NiPt2 (I4/mmm) by N12 -> net moment 1.40 μB/formula unit
Al3CuRb2Te6 (C2/c) by r²SCANh -> net moment 0.00 μB/formula unit
Rb3SiS3 (C2/m) by r²SCAN+rVV10 -> net moment 0.00 μB/formula unit
ZrPtSn (F-43m) by r²SCAN -> net moment 0.00 μB/formula unit
Br6CaMn (C2) by DFT-LDA (remark: another spin order may be lower) -> net moment 3.00 μB/formula unit
BaGe2P2 (R-3m) by r²SCAN -> net moment 0.00 μB/formula unit
CuFe2Na2O6 (C2) by r²SCAN+U -> net moment 0.00 μB/formula unit
BiCa8F14S4Y (P4mm) by r²SCAN+rVV10 -> net moment 0.00 μB/formula unit
CaF5Sb (Pbcm) by r²SCAN -> net moment 0.00 μB/formula unit
Ga3KRb (I4/mmm) by r²SCAN -> net moment 0.00 μB/formula unit
CrS2Tl (R3m) by r²SCAN+rVV10 -> net moment 3.0 μB/formula unit
S4Se2Sn2V (P3m1) by HSEsol (remark: another spin order may be lower) -> net moment 1.00 μB/formula unit
Ga2O5Sn2 (Cccm) by r²SCAN+rVV10 -> net moment 0.00 μB/formula unit
cubic antiperovskite AsCa3N by r²SCAN -> net moment 0.00 μB/formula unit
AsNaZn (P4/nmm) by r²SCAN -> net moment 0.00 μB/formula unit
Bi4SiSr4 (P-43n) by r²SCAN+rVV10 -> net moment 0.00 μB/formula unit
CuNi2Pd3 (P4mm) by r²SCAN (remark: the magnetic order is undecided) -> net moment 0.00 μB/formula unit
C10H24Cu2N4O8 (P-1) by rev-vdW-DF2+U (remark: not the ground state) -> net moment 2.00 μB/formula unit
FeNbZn2 (P4/mmm) by GGA-PBEsol (remark: another spin order may be lower) -> net moment 2.40 μB/formula unit
GeTeZr (P4/nmm) by r²SCAN+rVV10 -> net moment 0.00 μB/formula unit
O5Sr4Zn (I4) by r²SCAN -> net moment 0.00 μB/formula unit
RhPb2 (Cmce) by r²SCAN -> net moment 0.00 μB/formula unit
CuI6Sr2 (C2/m) by GGA-PBEsol (remark: another spin order may be lower) -> net moment 0.91 μB/formula unit
La2Sb (I4/mmm) by r²SCAN+rVV10 -> net moment 0.82 μB/formula unit